First-principles data

Q: What does r²SCAN give for Cl as an interstitial at the interface of WSi2(110) on Si(001) (1.12×10¹⁴ per cm²) (remark: another sort of site lies lower; an idealized interface; this method failed its lab check)?
A: The n-type Schottky barrier Φ_Bn is 0.62 eV and the Schottky barrier height to p-type material, φ_Bp is 0.16 eV.

Q: What does r²SCAN+rVV10 give for LiGe2Br5 [C2/m]?
A: The ΔE_f is -0.84 eV atom⁻¹.

Task: estimate the r²SCAN result for MnRh2O4 [Fd-3m].
Answer: cell volume per atom 11.4 Å^3/atom

Experiment gives unstrained MnSe2 (pyrite, Pa-3) an ordered moment of 5 μB (for Mn).
Q: What does BEEF-vdW give for manganese diselenide [P-3m1] (fixed MnS2 cell)?
A: The average DOS within approximately ±0.2 eV of the Fermi level is 0.480 states/eV per atom, the mean Fermi velocity ⟨v_F⟩ is 3.393 10⁵ m/s, the spin polarization near E_F is -26.77 % and the largest atomic spin magnetic moment is 2.761 Bohr magnetons.